Task: estimate the r2SCAN result for WCuRbS4 (space group #82).
Answer: magnetic moment 0.00 Bohr magnetons per atom

Q: What does r2SCAN give for CoTi4C3 (space group #194)?
A: The magnetic moment is 0.09 Bohr magnetons per atom.

Q: What does r2SCAN give for CoW5Ti2 (space group #123) (remark: the magnetic order is undecided)?
A: The magnetic moment is 0.00 Bohr magnetons per atom.

Q: What does r2SCAN give for IrCaSi (space group #62)?
A: The magnetic moment is 0.00 Bohr magnetons per atom.